Simulation summary

[PBEsol0] Cd2 Hg1 S2 Se1 (No. 119): calculated largest Eg near the Fermi energy = 1.942 eV, calculated E_LUMO − E_HOMO = 1.942 eV
[r2SCAN] TiNiIrAl (F-43m): net magnetization = 0.00 μB/atom
[PBEsol] Pd1 Sc2 (No. 227), Ag at the Pd position, 1 in 8: ΔE_sub = 1.32 eV
[r2SCAN] ZnTi6N4 (Cmcm), (130) surface, ending in half a plane of Zn over 3 Ti: directionally averaged tensile surface stress = 3.0 N/m
[r2SCAN with spin–orbit coupling] RbAgYCl5 (C2/c): r2SCAN Eg w/ SOC = 3.84 eV
[HSE06] Cd4 S5 Zn1 (No. 160): electronic part of the relative permittivity (εel) = 5.18, optical refractive index = 2.28, n_max − n_min = 0.015, sub-gap reflectivity R = 0.152, optical polarizability = 33.6 Å³ per formula unit
[r2SCAN] Al4 Fe2 Ga2 Ru9 Ta1 (No. 2): V/N = 13.5 Å³ per atom
[r2SCAN with HSE06 band edges] ordered Zr0.75Ti0.25O2 (No. 121), Ti on the Zr site, site 4d at 0 0.5 0.25 (remark: further charges may be stable): PL FWHM (300 K, hole capture, initial charge -1) = 0.64 eV